With r2SCAN, we obtain for a neutral Al interstitial (Alᵢ) in Sc₆Al₂CO [Fm-3m, cubic] (30-atom host supercell) a largest shift of a host atom of 0.688 Å. With r2SCAN, we obtain for a neutral S vacancy (VS) in CrAg₃S₄ [I-42m, tetragonal] (32-atom host supercell) a largest shift of a host atom of 0.982 Å. With r2SCAN, we obtain for a neutral O interstitial in IrAgCu2Al4 [P3m1] (32-atom cell) a largest shift of a host atom of 1.978 Å. With r2SCAN, we obtain for a neutral In vacancy (VIn) in In₄NPAs₂ [P-42m, tetragonal] (32-atom host supercell) a largest shift of a host atom of 0.672 Å. Calculations on a neutral Sr interstitial (Srᵢ) in SrInBi₂ [P4/mmm, tetragonal] (32-atom host supercell) with r2SCAN yield a largest shift of a host atom of 3.434 Å. With r2SCAN, we obtain for a neutral interstitial H atom (Hᵢ) in Sc₅Ir₃ [P6₃/mcm, hexagonal] (32-atom host supercell) a largest shift of a host atom of 0.112 Å. With r2SCAN, we obtain for a neutral interstitial H atom (Hᵢ) in K₂LiBO₃ [C2, monoclinic] (28-atom host supercell) a largest shift of a host atom of 0.574 Å. With PBEsol, we obtain for a neutral Ge interstitial (Geᵢ) in Mn₂CrGeS₆ [R3, rhombohedral] (30-atom host supercell) a largest shift of a host atom of 0.499 Å. Calculations on a neutral Cs vacancy in CsNpAgS3 [Cmcm] (36-atom cell) with PBEsol yield a largest shift of a host atom of 0.246 Å. With PBEsol, we obtain for a neutral O interstitial in Ni7Zn [Fm-3m] (32-atom cell) a largest shift of a host atom of 0.118 Å.